First-principles data

- Mn2RhTi (P4/mmm): r2SCAN meta-GGA conventional cell volume (8 atoms) 115.7 Å³
- AcCs3Pu2S6 (C2/m): r2SCAN+rVV10 conventional cell volume 759.8 Å³, number of formula units Z 2
- CdNbPt2 (P4/mmm): HSE06 hybrid DFT conventional cell volume 66.19 Å³, number of formula units Z 1
- Ag3Au2In (C2/m): r2SCAN meta-GGA conventional cell volume (Z = 2) 216.2 Å³
- CsCN (Pmmn): vdW-DF3-opt1 conventional cell volume (6 atoms) 176.1 Å³
- La2N3Zr (P-3m1): mBEEF conventional cell volume 93.71 Å³, number of formula units Z 1
- C4H6Cl10Si4 (P-1): HSE06+D3(BJ) conventional cell volume 444.2 Å³, number of formula units Z 1, volume per atom 18.51 Å³
- BaPd2Al3 (P6/mmm): DFT (PBEsol) conventional cell volume 117.5 Å³, number of formula units Z 1
- NaMnSe2 (I-4m2): HSE06 hybrid DFT conventional cell volume (8 atoms) 194.6 Å³
- hafnium germanate (HfGeO4) (I4_1/amd): DFT (PBEsol) conventional cell volume (Z = 4) 278.3 Å³
- BaGa2Mg4Si (P4/mmm): r2SCAN meta-GGA conventional cell volume 191.4 Å³, number of atoms in the cell 8, volume per atom 23.92 Å³
- Ag4CdGe2S7 (Cc): r2SCAN+rVV10 conventional cell volume (Z = 4) 1243 Å³
- B4CrZr (Cmmm): r2SCAN meta-GGA conventional cell volume (Z = 4) 217.2 Å³, volume per atom 9.050 Å³
- HfTe8Cl6 (P-1): r2SCAN+rVV10 conventional cell volume (Z = 2) 967.2 Å³
- WC-type tantalum monocarbide: DFT (PBEsol) conventional cell volume (Z = 1) 22.67 Å³
- MnFe2Al3 (Cmmm): OFR2 conventional cell volume (Z = 2) 142.8 Å³, volume per atom 11.90 Å³